compound & symmetry & case & method & remark & ΔH$_f$ [eV atom⁻¹] \\
\hline
CaRh4Sb2 & P42/mnm & - & r2SCAN meta-GGA & - & -0.6 \\
Co5Si2B & I4/mcm & - & r2SCAN meta-GGA & - & -0.3 \\
TaNb$_2$MoW$_2$ & C2/m & - & PET-MAD-S 1.6 (machine-learned potential) & - & -0.1 \\
CoRuNi$_2$ & Pm & - & PET-OMat-S (machine-learned potential) & - & 0.1 \\
La$_2$NiMnO$_6$ & R32 & - & r2SCAN+U & - & -2.8 \\
WMo3Te2Se2S4 & P3m1 & - & r2SCAN+rVV10 & - & -0.7 \\
PtSbSe & P3m1 & - & r2SCAN+SOC & doubtful: it includes the strain energy of another functional's geometry & -0.4 \\
Pt$_2$CoAl$_3$ & P4/mmm & - & r2SCAN+rVV10 & - & -0.8 \\
ordered Cs$_{0.25}$K$_{0.5}$Na$_{0.25}$Ge$_{0.5}$Si$_{0.5}$ & Pnma & - & r2SCAN meta-GGA & - & -0.2 \\
TiNbPd4 & C2/m & - & AM05 & doubtful: it includes the strain energy of another functional's geometry & -0.5 \\
CrTe$_3$ & P2$_1$/m & - & HSE06 hybrid DFT & doubtful: it includes the strain energy of another functional's geometry & -0.1 \\
CaNO2Ta & Imma & - & DFT (PBEsol) & - & -2.4 \\
MnP-type PdSn & - & - & HSE06 hybrid DFT & - & -0.7 \\
Y3MgCo2 & P4/mmm & - & r2SCAN meta-GGA & - & -0.1 \\
Cu$_2$Cd$_{0.25}$Mn$_{0.75}$SiS$_4$ & Pmn2$_1$ & random-alloy phase & r2SCAN meta-GGA & - & -0.7 \\
K$_2$ReN$_3$ & Cmcm & - & r2SCAN meta-GGA & - & -0.4 \\